First-principles data

Au3Cs4 (space group I-43d) / r2SCAN / cell volume V: 1262 Å³ / number of formula units Z: 4
GaAlBAs3 (space group Cm) / PBEsol / cell volume V: 233.2 Å³ / number of formula units Z: 2 / volume per atom: 19.43 Å³
YAP (AlO3Y) / MACE-MPA-0+D3(BJ) (machine-learned potential) / unit-cell volume (20 atoms): 205.2 Å³
Cr2NiSe4 (space group Fd-3m) / PBE (remark: doubtful) / volume of the unit cell: 1093 Å³ / number of formula units Z: 8
NiSi (space group Fm-3m) / PET-OMat-S (machine-learned potential) / cell volume: 106.7 Å³ / number of formula units Z: 4 / volume per atom: 13.34 Å³
TlInP2Se6 (space group P-1) / vdW-DF3-opt2 / unit cell volume: 525.6 Å³ / number of atoms in the cell: 20
Bi2GeSb2Te7 (space group P3m1) / LDA / unit-cell volume: 368.5 Å³ / number of formula units Z: 1 / volume per atom: 30.71 Å³
Si2ThZn (space group P-3m1) / r2SCAN / unit cell volume: 163.3 Å³ / number of atoms in the cell: 8 / volume per atom: 20.41 Å³
Cl5Sb (space group P63/mmc) / HSE06+D3 / cell volume: 396.7 Å³ / number of atoms in the cell: 12
Cu2Ga2SSe3 (space group C2) / r2SCAN / unit cell volume: 335.4 Å³ / number of formula units Z: 2 / volume per atom: 20.96 Å³
SiTa2 (space group Fddd) / r2SCAN / conventional cell volume (48 atoms): 767.5 Å³ / volume per atom: 15.99 Å³
Ga2Ge3Se6 (space group R3m) / rev-vdW-DF2 / conventional cell volume (hexagonal axes, Z = 3): 749.8 Å³
A15 V3Ga (space group Pm-3n) / r2SCAN / conventional cell volume: 107.8 Å³ / number of formula units Z: 2
alpha-P2Zn3 / PBEsol / unit cell volume (Z = 8): 716.3 Å³ / volume per atom: 17.91 Å³
NbS2Sn (space group P63/mmc) / r2SCAN / cell volume V (Z = 2): 169.1 Å³
NiNb2O6 (space group Pbcn) / BLYP / volume of the conventional unit cell: 424.4 Å³ / number of formula units Z: 4
Ag2RbSbTe4 (space group I-42m) / PBEsol / cell volume V (Z = 2): 562.9 Å³
Cd4MgS5 (space group R3m) / r²SCAN+rVV10 / unit cell volume (hexagonal axes): 735.6 Å³ / number of atoms in the cell: 30
ScTi2N3 (space group Immm) / r2SCAN / unit cell volume (Z = 2): 120.2 Å³ / volume per atom: 10.02 Å³
zinc-blende GeSn / GFN1-xTB (tight binding) / unit cell volume: 226.3 Å³ / number of atoms in the cell: 8
half-Heusler NiSbSc / r²SCAN+rVV10 / unit-cell volume: 222.2 Å³ / number of atoms in the cell: 12 / volume per atom: 18.52 Å³
HfSe4TaTe2Zr (space group Cm) / r²SCAN+D3(BJ) / volume of the unit cell: 473.8 Å³ / number of formula units Z: 2
O4TiV (space group Pm) / r²SCAN+U / volume of the conventional unit cell (Z = 4): 271.0 Å³
RuSi2 (space group Fm-3m) / PET-MAD-S 1.6 (machine-learned potential) / volume of the unit cell (Z = 4): 178.1 Å³ / volume per atom: 14.84 Å³